DFT results

compound	symmetry	method	result
Zn<sub>4</sub>GaAl<sub>4</sub>	I4/mmm, No. 139	r²SCAN	volume of the conventional unit cell (Z = 2) 279.0 Å³
Cr<sub>3</sub>NbHf<sub>2</sub>N<sub>6</sub>	P3m1, No. 156	r²SCAN	volume of the conventional unit cell 122.2 Å³; number of formula units Z 1
In2AlN3	P-3m1	PET-OMAD-S (machine-learned potential)	unit cell volume 66.75 Å³; number of atoms in the cell 6
ordered AlAs<sub>0.75</sub>Sb<sub>0.25</sub>	P-4m2, No. 115	BEEF-vdW	unit cell volume 202.5 Å³; number of atoms in the cell 8
MoPo<sub>3</sub>O<sub>9</sub>	R-3, No. 148	r2SCAN+rVV10	unit cell volume (hexagonal axes) 1058 Å³; number of atoms in the cell 78; volume per atom 13.56 Å³
YGaCu<sub>2</sub>O<sub>2</sub>Se<sub>2</sub>	P4mm, No. 99	MACE-MPA-0 (machine-learned potential)	cell volume V (8 atoms) 141.2 Å³
Si(SeO<sub>3</sub>)<sub>2</sub>	P2<sub>1</sub>, No. 4	r²SCAN	volume of the conventional unit cell 230.9 Å³; number of formula units Z 2
Zn(ClO<sub>4</sub>)<sub>2</sub>	P2<sub>1</sub>/c, No. 14	r2SCAN+rVV10	conventional cell volume (22 atoms) 279.6 Å³